Simulation summary

Within HSEsol, LaAgSeS [#156] is found to have a volume of the unit cell (12 atoms) of 316.2 Å³.
Within r2SCAN meta-GGA, lanthanum niobium germanide (La3Nb2Ge2) [#139] is found to have a volume of the unit cell of 367.1 Å³ and a number of atoms in the cell of 14.
calcium nickel antimonide (CaNi4Sb2) [#166] was studied in DFT (PBEsol), where its volume of the unit cell (hexagonal axes) equals 349.3 Å³ and its number of atoms in the cell equals 21.
Sn3S4Se2 [#12] was studied in PET-MAD-S 1.6+D3(BJ) (machine-learned potential), where its volume of the unit cell (Z = 2) equals 432.9 Å³ and its volume per atom equals 24.05 Å³.